DFT results

We ran r²SCAN on Ba3In2(AsO4)4 [P21/c, #14] and found that its mean Ba Bader volume is 24.9 Å³, its mean In Bader volume is 11.7 Å³, its mean As Bader volume is 7.7 Å³ and its mean O Bader volume is 15.4 Å³.